Calculated properties

PET-OMat-S+D3(BJ) (machine-learned potential) predicts that GaIn$_2$B$_3$N$_3$P$_3$ (P31m) has a conventional cell volume of 156.6 Å³, a number of atoms in the cell of 12 and a volume per atom of 13.05 Å³.
DFT-r2SCAN predicts that ZnPrRbSe$_3$ (Cmcm) has a conventional cell volume of 740.4 Å³ and a number of formula units Z of 4.
SevenNet-l3i5 (machine-learned potential) predicts that SnGa$_2$ (P6$_3$/mmc) has a conventional cell volume (Z = 2) of 134.7 Å³.
DFT-PBEsol predicts that InRhO$_4$ (P2$_1$/c) has a conventional cell volume of 138.3 Å³, a number of formula units Z of 2 and a volume per atom of 11.53 Å³.
DFT-r2SCAN gives Co5Ni7B4 (P1) a conventional cell volume of 146.3 Å³ and a number of atoms in the cell of 16.
DFT-r2SCAN predicts that Pd$_3$TaMg$_2$Sb$_3$ (Cc) has a conventional cell volume of 739.4 Å³ and a number of formula units Z of 4.
DFT-r2SCAN gives Sn$_2$Zn (C2/m) a conventional cell volume (Z = 2) of 141.2 Å³ and a volume per atom of 23.53 Å³.
DFT-PBEsol gives Zr3Ag3Cu2 (P-62m) a conventional cell volume (Z = 1) of 141.4 Å³ and a volume per atom of 17.67 Å³.